harmonic phonons (r2SCAN+U, with PBEsol+U's Born charges) run on triclinic LiNd₃CuHf(SO₄)₄(TeO₃)₄ [P1, No. 1] finished: high-to-low edge ratio of the lowest vibrational band gap in r2SCAN with a Hubbard U correction (1 if no gap exists) = 1.02, zero-point vibrational energy (ZPVE) calculated with r2SCAN+U = 79.3 meV/atom, vibrational entropy at 298 K (r2SCAN+U) = 840 J/(mol K), phonon heat capacity at 298 K in the harmonic approximation (r2SCAN+U) = 739 J/(mol K)
DFT-r2SCAN run on cubic Ti₃IrAl₂C [Fd-3m, No. 227] finished: convex hull distance ΔE_hull = 0.0 meV/atom, cohesive energy = 6.05 eV/atom, DOS at the Fermi level = 0.57 per eV per atom, bare Sommerfeld coefficient = 9.45 mJ/(mol K²), ρ_calc = 6.90 g/cm^3, formation energy per atom including spin-orbit coupling = -0.911 eV/atom
DFT-r2SCAN run on LaYSi [I4/mmm] finished: convex hull distance ΔE_hull = 35 meV/atom, cohesive energy = 4.86 eV/atom, DOS at the Fermi level = 0.64 per eV per atom, bare Sommerfeld coefficient = 4.53 mJ/(mol K²), ρ_calc = 5.00 g/cm^3
r2SCAN+U+rVV10 run on orthorhombic CoMoTeO₆ [P2₁2₁2, No. 18] finished: Cv(50 K) = 32.4 J/(mol K), Cv(100 K) = 81.0 J/(mol K), Cv(200 K) = 139.5 J/(mol K), Cv(298 K) = 171.0 J/(mol K), Cv(600 K) = 206.1 J/(mol K), Cv(1000 K) = 216.9 J/(mol K)
PET-OMAD-S (machine-learned potential) run on tetragonal LaAlGe [I4₁md, No. 109] finished: lowest optical phonon frequency at Γ (imaginary shown as negative) = 57.69 cm⁻¹, coefficient of linear expansion at 300 K averaged over the three principal axes = 16.53 ×10⁻⁶ K⁻¹, Grüneisen coefficient at a temperature of 300 K = 2.124, isobaric heat capacity at 300 K = 72.45 J/(mol K), entropy at 298.15 K = 108.15 J/(mol K)
PBEsol+DMFT run on hexagonal Co₃Ni [P-6m2, No. 187], +0.5% equibiaxial strain in (0001) finished: coefficient of the T-linear term in the electronic heat capacity = 56.52 mJ/(mol K²)
r2SCAN+rVV10 run on rhombohedral Ba₃Bi₂Te₂S₄ [R-3m, No. 166] finished: S_vib(50 K) = 85 J/(mol K), S_vib(100 K) = 205 J/(mol K), S_vib(200 K) = 368 J/(mol K), S_vib(298 K) = 473 J/(mol K), S_vib(600 K) = 662 J/(mol K), S_vib(1000 K) = 801 J/(mol K)
DFT-r2SCAN run on tetragonal Sr₂AuAl₇ [P-4m2, No. 115] finished: convex hull distance ΔE_hull = 44 meV/atom, cohesive energy = 3.58 eV/atom, DOS at the Fermi level = 0.23 per eV per atom, bare Sommerfeld coefficient = 5.3 mJ/(mol K²), ρ_calc = 4.29 g/cm^3, formation energy per atom including spin-orbit coupling = -0.371 eV/atom
r2SCAN+rVV10 run on rhombohedral AgSn₄Se₈ [R-3m, No. 166] finished: convex hull distance ΔE_hull = 2 meV/atom, cohesive energy = 3.39 eV/atom, DOS at the Fermi level = 0.15 per eV per atom, bare Sommerfeld coefficient = 4.7 mJ/(mol K²), ρ_calc = 5.98 g/cm^3, formation energy per atom including spin-orbit coupling = -0.409 eV/atom
r2SCAN+rVV10 run on trigonal Cd₅TeSe₄ [P3m1, No. 156] finished: S_vib(50 K) = 95 J/(mol K), S_vib(100 K) = 202 J/(mol K), S_vib(200 K) = 351 J/(mol K), S_vib(298 K) = 446 J/(mol K), S_vib(600 K) = 617 J/(mol K), S_vib(1000 K) = 744 J/(mol K)
DFT-r2SCAN run on orthorhombic Na₃TlO₂ [Pnma, No. 62] finished: Cv(50 K) = 33.6 J/(mol K), Cv(100 K) = 77.4 J/(mol K), Cv(200 K) = 120.6 J/(mol K), Cv(298 K) = 135.0 J/(mol K), Cv(600 K) = 145.8 J/(mol K), Cv(1000 K) = 148.2 J/(mol K)
PBEsol+DMFT run on tetragonal Mg₃Co₄Ga [P4/mmm, No. 123], at the lattice parameters of Mg₃Rh₄Ga finished: coefficient of the T-linear term in the electronic heat capacity = 49.952 mJ/(mol K²)